Calculations on MnFe8 in I4/mmm with PBEsol yield a volume of the conventional unit cell (Z = 2) of 194.3 Å³ and a volume per atom of 10.80 Å³.

Calculations on Al$_4$TeSe$_2$S in P3m1 with PBE+D3(BJ) yield a cell volume of 200.9 Å³ and a number of formula units Z of 1.

With PBE, we obtain for B1 hafnium(III) nitride a unit-cell volume of 93.23 Å³ and a number of formula units Z of 4.

Calculations on Cd2Hf2Pt3 in Cm with PET-MAD-S 1.6 (machine-learned potential) yield a unit cell volume of 267.2 Å³ and a number of formula units Z of 2.

With PBEsol, we obtain for Pd$_2$CuIn in P4/mmm a unit cell volume of 59.80 Å³ and a number of formula units Z of 1.

Calculations on Co2PtAl4 in Imm2 with HSE06 yield a unit cell volume of 184.8 Å³, a number of formula units Z of 2 and a volume per atom of 13.20 Å³.

Calculations on MnFe7 in Cmmm with r2SCAN (remark: doubtful) yield a cell volume V of 195.0 Å³, a number of atoms in the cell of 16 and a volume per atom of 12.19 Å³.

With rVV10, we obtain for orthorhombic palladium disulfide in Pbca a volume of the conventional unit cell of 237.8 Å³ and a number of formula units Z of 4.